Simulation summary

We ran r2SCAN+rVV10 on triclinic C₁₄H₂₂O₈P₂S₂ in P-1 and found that its elastic stiffness C11 is 18.7 GPa, its elastic stiffness C12 is 14.5 GPa, its elastic stiffness C13 is 8.2 GPa, its elastic stiffness C22 is 23.2 GPa, its elastic stiffness C23 is 10.0 GPa and its elastic stiffness C33 is 21.5 GPa.
We ran r2SCAN+U on orthorhombic Ag₂NiFeF₇ in Imma and found that its elastic stiffness C44 is 31.0 GPa, its elastic stiffness C55 is 26.4 GPa and its elastic stiffness C66 is 35.7 GPa.
When GeP2Se6 in R3 is calculated with r2SCAN+rVV10, the elastic stiffness C11 is 78.7 GPa, the elastic stiffness C12 is 20.2 GPa, the elastic stiffness C13 is 1.9 GPa, the elastic stiffness C33 is 32.9 GPa, the elastic stiffness C44 is 6.8 GPa and the elastic stiffness C14 is -0.7 GPa.
We ran r2SCAN+rVV10 and r2SCAN on tetragonal AgAlGeSe₄ in I-4 and found that its elastic stiffness C16 is -1.0 GPa.
When monoclinic Ca₃LaV₄O₁₂ in Pm is calculated with r2SCAN+U, the elastic stiffness C46 is 3.0 GPa.
When HgCo(SCN)4 in I-4 is calculated with r2SCAN and HSE06, the elastic stiffness C16 is -0.7 GPa.
When ZrW5Mo6 in Immm is calculated with r2SCAN, the elastic stiffness C11 is 430 GPa, the elastic stiffness C12 is 161 GPa, the elastic stiffness C13 is 216 GPa, the elastic stiffness C22 is 481 GPa, the elastic stiffness C23 is 161 GPa and the elastic stiffness C33 is 435 GPa.
When ZrVCr in Imma is calculated with r2SCAN, the elastic stiffness C11 is 125 GPa, the elastic stiffness C12 is 85.9 GPa, the elastic stiffness C13 is 72.1 GPa, the elastic stiffness C22 is 150 GPa, the elastic stiffness C23 is 92.8 GPa and the elastic stiffness C33 is 138 GPa.
We ran r2SCAN on orthorhombic Hf₃V₂Ga₆ in Pmmn and found that its elastic stiffness C44 is 71.7 GPa, its elastic stiffness C55 is 90.2 GPa and its elastic stiffness C66 is 88.6 GPa.
We ran r2SCAN on monoclinic Ba₂Pt₂Ga in C2/c and found that its elastic stiffness C44 is 22.5 GPa, its elastic stiffness C55 is 31.5 GPa, its elastic stiffness C66 is 24.9 GPa, its elastic stiffness C15 is -2.5 GPa, its elastic stiffness C25 is 2.8 GPa and its elastic stiffness C35 is -5.4 GPa.
When monoclinic KScP₂O₇ in P2₁/c is calculated with r2SCAN, the elastic stiffness C11 is 59.9 GPa, the elastic stiffness C12 is 22.8 GPa, the elastic stiffness C13 is 20.6 GPa, the elastic stiffness C22 is 104 GPa, the elastic stiffness C23 is 21.4 GPa and the elastic stiffness C33 is 124 GPa.
When CoCrO3 in R-3 is calculated with r2SCAN+U, the elastic stiffness C15 is 10.7 GPa.
We ran r2SCAN on tetragonal Sc₂Pt₃AuSi₄ in P-4m2 and found that its elastic stiffness C11 is 200 GPa, its elastic stiffness C12 is 122 GPa, its elastic stiffness C13 is 160 GPa, its elastic stiffness C33 is 213 GPa, its elastic stiffness C44 is 42.9 GPa and its elastic stiffness C66 is 29.7 GPa.
We ran r2SCAN on orthorhombic Y₂CuTiS₅ in Cmc2₁ and found that its elastic stiffness C44 is 45.0 GPa, its elastic stiffness C55 is 52.9 GPa and its elastic stiffness C66 is 40.1 GPa.
When FeP2TeO8 in P-1 is calculated with r2SCAN+U, the elastic stiffness C44 is 15.2 GPa, the elastic stiffness C55 is 21.1 GPa, the elastic stiffness C66 is 12.8 GPa, the elastic stiffness C14 is -2.8 GPa, the elastic stiffness C15 is 6.3 GPa and the elastic stiffness C16 is 6.7 GPa.
When FeRuIr2 in P4/mmm is calculated with r2SCAN, the elastic stiffness C11 is 592 GPa, the elastic stiffness C12 is 106 GPa, the elastic stiffness C13 is 201 GPa, the elastic stiffness C33 is 455 GPa, the elastic stiffness C44 is 202 GPa and the elastic stiffness C66 is 151 GPa.
We ran r2SCAN on tetragonal LaPdPtAl₂ in P4/nmm and found that its elastic stiffness C11 is 163 GPa, its elastic stiffness C12 is 77.6 GPa, its elastic stiffness C13 is 104 GPa, its elastic stiffness C33 is 149 GPa, its elastic stiffness C44 is 29.2 GPa and its elastic stiffness C66 is 0.6 GPa.
We ran r2SCAN+rVV10 on monoclinic CdC₄N₂H₄Cl₂ in C2/m and found that its elastic stiffness C46 is -2.5 GPa.
We ran r2SCAN+rVV10 on monoclinic C₂H₆ClCuSe in P2₁/c and found that its elastic stiffness C11 is 19.1 GPa, its elastic stiffness C12 is 14.1 GPa, its elastic stiffness C13 is 11.1 GPa, its elastic stiffness C22 is 27.0 GPa, its elastic stiffness C23 is 9.4 GPa and its elastic stiffness C33 is 29.8 GPa.
When Ca3Al2(SO4)(OH)2F8·2H2O in C2/c is calculated with r2SCAN, the elastic stiffness C44 is 39.0 GPa, the elastic stiffness C55 is 35.3 GPa, the elastic stiffness C66 is 19.2 GPa, the elastic stiffness C15 is -13.9 GPa, the elastic stiffness C25 is -0.8 GPa and the elastic stiffness C35 is -9.2 GPa.
When rhombohedral Ba₂La₂CoTe₂O₁₂ in R-3 is calculated with r2SCAN+U, the elastic stiffness C15 is -0.1 GPa.
We ran r2SCAN on CaCo2SiC in Cmcm and found that its elastic stiffness C44 is 67.1 GPa, its elastic stiffness C55 is 114 GPa and its elastic stiffness C66 is 86.2 GPa.
We ran r2SCAN on monoclinic TaNb₆Mo₂ in C2/m and found that its elastic stiffness C46 is -2.1 GPa.
We ran r2SCAN on Nb₂GeC MAX phase and found that its elastic stiffness C11 is 305 GPa, its elastic stiffness C12 is 143 GPa, its elastic stiffness C13 is 162 GPa, its elastic stiffness C33 is 311 GPa and its elastic stiffness C44 is 176 GPa.
When monoclinic SrPt₄As₆ in C2/c is calculated with r2SCAN, the elastic stiffness C44 is 42.7 GPa, the elastic stiffness C55 is 46.6 GPa, the elastic stiffness C66 is 90.7 GPa, the elastic stiffness C15 is 2.4 GPa, the elastic stiffness C25 is -1.7 GPa and the elastic stiffness C35 is -7.1 GPa.
When tetragonal LaNiGeSi₂ in I4mm is calculated with r2SCAN, the elastic stiffness C11 is 180 GPa, the elastic stiffness C12 is 73.1 GPa, the elastic stiffness C13 is 66.7 GPa, the elastic stiffness C33 is 195 GPa, the elastic stiffness C44 is 68.2 GPa and the elastic stiffness C66 is 70.0 GPa.
When monoclinic Ge₂TeSe in Pm is calculated with r2SCAN+rVV10, the elastic stiffness C44 is 15.0 GPa, the elastic stiffness C55 is 11.9 GPa, the elastic stiffness C66 is 56.7 GPa, the elastic stiffness C15 is 6.6 GPa, the elastic stiffness C25 is 6.8 GPa and the elastic stiffness C35 is 8.2 GPa.
When monoclinic NiV₂S₄ in C2/m is calculated with r2SCAN, the elastic stiffness C44 is 67.1 GPa, the elastic stiffness C55 is 60.1 GPa, the elastic stiffness C66 is 43.6 GPa, the elastic stiffness C15 is -13.0 GPa, the elastic stiffness C25 is 4.3 GPa and the elastic stiffness C35 is -4.3 GPa.
We ran r2SCAN on monoclinic Ba₂ZnIn₃ in Cm and found that its elastic stiffness C44 is 27.6 GPa, its elastic stiffness C55 is 15.6 GPa, its elastic stiffness C66 is 27.3 GPa, its elastic stiffness C15 is -5.1 GPa, its elastic stiffness C25 is 3.1 GPa and its elastic stiffness C35 is -7.7 GPa.
We ran r2SCAN+rVV10 on monoclinic Ba₆Rh₂As in C2/m and found that its elastic stiffness C11 is 38.4 GPa, its elastic stiffness C12 is 28.6 GPa, its elastic stiffness C13 is 16.2 GPa, its elastic stiffness C22 is 40.0 GPa, its elastic stiffness C23 is 14.9 GPa and its elastic stiffness C33 is 39.5 GPa.
We ran r2SCAN+rVV10 on Y6CS2 in C2/m and found that its elastic stiffness C11 is 84.9 GPa, its elastic stiffness C12 is 39.3 GPa, its elastic stiffness C13 is 57.9 GPa, its elastic stiffness C22 is 128 GPa, its elastic stiffness C23 is 32.5 GPa and its elastic stiffness C33 is 96.6 GPa.
When monoclinic SrCu₂GeS₄ in C2 is calculated with r2SCAN, the elastic stiffness C46 is -3.3 GPa.